AgNi₃Ti₈ (P4/mmm) | r2SCAN | volume of the unit cell (Z = 1) 181.4 Å³
CdZnCuMgSe₄ (I4̄) | r2SCAN | volume of the unit cell (16 atoms) 390.7 Å³
TiSc₂N (Immm) | PET-OMAD-S (machine-learned potential) | volume of the unit cell 131.5 Å³ | number of formula units Z 2
C40 tantalum disilicide | HSE06 | volume of the unit cell 129.5 Å³ | number of formula units Z 3